Computed values

Q: What does GGA-PBE give for PtCo2NiSi4 [Pm]?
A: The volume of the unit cell (8 atoms) is 102.2 Å³.

Q: What does r2SCAN+rVV10 give for trigonal MnTeS [P3m1]?
A: The cell volume (3 atoms) is 65.52 Å³ and the volume per atom is 21.84 Å³.